First-principles data

Formula  Space group  Case  Functional  Mean relative phonon linewidth at room temperature (BTE, r2SCAN+U, one element's mass changed) [%]  Interband tunnelling share of the lattice thermal conductivity at room temperature (Boltzmann equation, r²SCAN+U, modified mass for one element) [%]  Relative contribution of four-phonon processes to the scattering of heat-carrying modes at room temperature, from the r²SCAN+U Boltzmann transport equation with the atomic mass of one element modified [%]  Λ_50 at room temperature (phonon BTE, r2SCAN+U, mass of one element changed) [nm]
Ag2BiNi2(AsO4)3  I41/acd  temperature: 300, mass of: As, mass: 50.9  Boltzmann equation in r2SCAN+U, with As's mass set to 50.9  3.27  37.36  10.6  22.3
Ag2CuFeO4  P2/m  temperature: 300, mass of: Fe, mass: 127.0  Boltzmann equation in r2SCAN+U, with Fe's mass set to 127  1.23  1.09  17.9  73.2